Ba$_7$In$_2$SbN$_2$ in No. 65
functional: r²SCAN+rVV10
states at the Fermi level per eV per atom of its element (Ba 5d): 0.26
states at the Fermi level per eV per atom of its element (In 5s): 0.005
states at the Fermi level per eV per atom of its element (In 5p): 0.72
states at the Fermi level per eV per atom of its element (Sb 5s): 0.004
states at the Fermi level per eV per atom of its element (Sb 5p): 0.036
states at the Fermi level per eV per atom of its element (N 2p): 0.077

Sr$_2$Ca$_4$SeTe$_5$ in No. 12, uniaxial strain ε = -1% along [010]
functional: MS0
calculated band gap: 2.15 eV

Ba$_3$ZrSn$_2$O$_9$ in No. 164
functional: r2SCAN meta-GGA
electron effective mass: 0.36 m_e

Ba$_6$OSe$_3$S$_2$ in No. 12
functional: r²SCAN+rVV10
nearest neighbours (Ba–O): 2.90 Å
nearest neighbours (Ba–S): 3.12 Å
nearest neighbours (Ba–Se): 3.21 Å

AgRu$_7$ in No. 123
functional: HSE12
lowest optical phonon at the zone centre (negative if imaginary): 72.44 cm⁻¹

CaCu5 in R32
functional: r2SCAN meta-GGA
volume: 14.1 Å³/atom

BaGeS$_2$ in No. 14, at a temperature of 600 K
functional: r²SCAN+rVV10
frequency below which heat is carried (50%): 43 cm-1
frequency below which heat is carried (90%): 138 cm-1

LaAu$_4$Ga in No. 63
functional: r2SCAN meta-GGA
mean Bader charge (La): 1.72 e
mean Bader charge (Au): -0.56 e
mean Bader charge (Ga): 0.52 e